First-principles data

At the PET-OMAD-S (machine-learned potential) level, low-cristobalite AlO4P shows a volume of the unit cell (24 atoms) of 369.4 Å³.
At the r2SCAN meta-GGA level, MnSe4Ti (P2/m, monoclinic) shows a volume of the unit cell (6 atoms) of 137.2 Å³.
According to GGA-PBEsol, GaI3O9 (P63, hexagonal) has a volume of the unit cell (26 atoms) of 370.1 Å³.
At the GGA-PBEsol level, MoN2Si (R-3m, rhombohedral) shows a volume of the unit cell (hexagonal axes) of 105.7 Å³, a number of formula units Z of 3 and a volume per atom of 8.804 Å³.
At the r2SCAN+rVV10 level, BiInTe2 (R-3m, rhombohedral) shows a volume of the unit cell (hexagonal axes, Z = 3) of 393.6 Å³.
At the MACE-MPA-0 (machine-learned potential) level, CrGaNi2 (Pm-3m, cubic) (remark: not the ground state) shows a volume of the unit cell (Z = 4) of 198.2 Å³.
At the PET-OMat-S (machine-learned potential) level, Fe3NiPt2 (P4/mmm, tetragonal) shows a volume of the unit cell (6 atoms) of 78.69 Å³.
At the r2SCAN meta-GGA level, CuNdO3 (Pbcm, orthorhombic) shows a volume of the unit cell of 265.6 Å³, a number of atoms in the cell of 20 and a volume per atom of 13.28 Å³.
At the r2SCAN meta-GGA level, N31Ti24 (Cmmm, orthorhombic) shows a volume of the unit cell of 1168 Å³ and a number of atoms in the cell of 110.
At the PET-OMat-S (machine-learned potential) level, As3B5GaP3 (P3m1, trigonal) shows a volume of the unit cell (12 atoms) of 168.8 Å³ and a volume per atom of 14.06 Å³.
At the GGA-PBEsol level, AlN3Sc2 (C2/c, monoclinic) shows a volume of the unit cell (Z = 4) of 247.9 Å³.
According to GGA-PBEsol, ordered Mg0.25Zn0.25Cd0.5Te (Amm2, orthorhombic) has a volume of the unit cell of 516.9 Å³ and a number of atoms in the cell of 16.
At the GGA-PBEsol level, BaLaO6PPb (F-43m, cubic) shows a volume of the unit cell of 538.5 Å³ and a number of formula units Z of 4.
According to r2SCAN meta-GGA, ScAlO3 (R3c) has a volume of the unit cell (hexagonal axes, 30 atoms) of 292.8 Å³.
According to r2SCAN meta-GGA, DyPdSb (Pnma) has a volume of the unit cell of 264.0 Å³ and a number of formula units Z of 4.
At the r2SCAN meta-GGA level, M′-type NdO4Ta shows a volume of the unit cell (Z = 2) of 159.0 Å³.
At the MACE-MPA-0 (machine-learned potential) level, FeNi3Si2 (P-6m2, hexagonal) shows a volume of the unit cell of 65.73 Å³ and a number of formula units Z of 1.
According to r2SCAN meta-GGA, O6PtY2Zn (C2/m, monoclinic) has a volume of the unit cell of 237.7 Å³ and a number of atoms in the cell of 20.
According to MACE-MPA-0 (machine-learned potential), AlGa2O6Sc (R3, rhombohedral) has a volume of the unit cell (hexagonal axes, Z = 3) of 303.5 Å³.
According to HSE06 hybrid DFT, rock-salt CaTe (Fm-3m) has a volume of the unit cell (Z = 4) of 259.4 Å³ and a volume per atom of 32.43 Å³.
At the MACE-MPA-0 (machine-learned potential) level, PbSn3 (I-42d, tetragonal) shows a volume of the unit cell of 476.4 Å³ and a number of atoms in the cell of 16.
At the GGA-PBEsol level, Ba2Ca2OP2 (I4/mmm, tetragonal) shows a volume of the unit cell (Z = 2) of 349.3 Å³ and a volume per atom of 24.95 Å³.
According to DFT-LDA, O8RuW3 (Immm, orthorhombic) has a volume of the unit cell of 256.1 Å³, a number of atoms in the cell of 24 and a volume per atom of 10.67 Å³.
According to GGA-PBEsol, AlCuLiMg (F-43m, cubic) has a volume of the unit cell of 232.2 Å³ and a number of formula units Z of 4.